Calculated properties

crystal & space group & system & method & remark & result \\
\hline
monoclinic HfO$_{2}$ & - & F$_\text{i}$–Sn$_\text{Hf}$ center & r2SCAN & Sn_Hf–F_i can rearrange into a lower defect & acceptor level (0/−) above E$_{v}$ 0.56 eV; transition level (−/3−) above E$_{v}$ 3.78 eV \\
Ag$_{10}$Si$_{3}$S$_{11}$ & P$\bar{1}$, triclinic & P$_\text{Si}$ defect, site 2i at 0.48 0.21 0.46 & r²SCAN with HSE06 band edges & further charges may be stable & transition level (+/−) above E$_{v}$ 1.36 eV; transition level (+/−) below E$_{c}$ 0.65 eV \\
GaPoBr & P2$_{1}$/c, monoclinic & Po$_\text{i}$ defect & DD-RSH-CAM & further charges may be stable & transition level (2+/0) above E$_{v}$ 1.08 eV; transition level (2+/0) below E$_{c}$ 1.56 eV \\
Sr$_{2}$InTaO$_{6}$ & P2$_{1}$/c, monoclinic & Ta$_\text{In}$ defect & HSE06 & further charges may be stable & double donor level (2+/+) above E$_{v}$ 4.76 eV; double donor level (2+/+) below E$_{c}$ 1.08 eV; donor level (+/0) above E$_{v}$ 5.05 eV; donor level (+/0) below E$_{c}$ 0.80 eV; acceptor level (0/−) above E$_{v}$ 5.29 eV; acceptor level (0/−) below E$_{c}$ 0.56 eV \\
barite (BaSO$_{4}$) & - & Na$_\text{Ba}$ defect & r²SCAN with HSE06 band edges & further charges may be stable & acceptor level (0/−) above E$_{v}$ 1.69 eV; acceptor level (0/−) below E$_{c}$ 6.42 eV \\
B3 AlAs & - & H$_\text{i}$ defect & r²SCAN with HSE06 band edges & - & transition level (+/−) above E$_{v}$ 1.03 eV; transition level (+/−) below E$_{c}$ 1.06 eV \\
Ca$_{3}$Ge$_{2}$As$_{4}$ & P2$_{1}$/c, monoclinic & O$_\text{As}$ defect, site 4e at 0.0 0.56 0.75 & r²SCAN with HSE06 band edges & - & transition level (+/−) above E$_{v}$ 0.55 eV; transition level (+/−) below E$_{c}$ 0.67 eV \\
Na$_{2}$HgO$_{2}$ & I4/mmm, tetragonal & F$_\text{O}$ defect & HSE06 & - & donor level (+/0) above E$_{v}$ 1.62 eV; donor level (+/0) below E$_{c}$ 1.33 eV; acceptor level (0/−) above E$_{v}$ 2.42 eV; acceptor level (0/−) below E$_{c}$ 0.53 eV \\
Cu2CdSiSe4 & Pmn21 & Si on Cu's site & r²SCAN with HSE06 band edges & further charges may be stable & transition level (3+/+) above E$_{v}$ 0.28 eV; transition level (3+/+) below E$_{c}$ 1.29 eV; donor level (+/0) above E$_{v}$ 1.45 eV; donor level (+/0) below E$_{c}$ 0.12 eV \\
BiSb$_{3}$Te$_{6}$ & P2$_{1}$/m, monoclinic & V$_\text{Sb}$ defect, site 2e at 0.58 0.25 0.64 & r²SCAN+rVV10 with HSE06 band edges & further charges may be stable & transition level (+/3−) above E$_{v}$ 0.04 eV; transition level (+/3−) below E$_{c}$ 0.57 eV \\
wurtzite GaN & P63mc & Mn on Ga's site next to a vacancy of Ga & HSE06 & - & double acceptor level (−/2−) above E$_{v}$ 1.82 eV; double acceptor level (−/2−) below E$_{c}$ 1.38 eV; triple acceptor level (2−/3−) above E$_{v}$ 2.33 eV; triple acceptor level (2−/3−) below E$_{c}$ 0.87 eV \\
SrCu$_{2}$GeSe$_{4}$ & Ama2, orthorhombic & La$_\text{Sr}$ defect & DD-RSH-CAM & further charges may be stable & transition level (+/−) above E$_{v}$ 2.13 eV; transition level (+/−) below E$_{c}$ 0.10 eV \\